DFT results

Q: What does r2SCAN give for BaLu2O4 (Cmcm)?
A: The phonon contribution to the Helmholtz free energy (T = 50 K) is 50 meV/atom, the phonon contribution to the Helmholtz free energy (T = 100 K) is 47 meV/atom, the phonon contribution to the Helmholtz free energy (T = 200 K) is 34 meV/atom, the phonon contribution to the Helmholtz free energy (T = 298 K) is 12 meV/atom, the phonon contribution to the Helmholtz free energy (T = 600 K) is -95 meV/atom and the phonon contribution to the Helmholtz free energy (T = 1000 K) is -293 meV/atom.